ReNiSn (F$\bar{4}$3m, cubic); PET-OMat-S (machine-learned potential); conventional cell volume (Z = 4): 207.3 Å³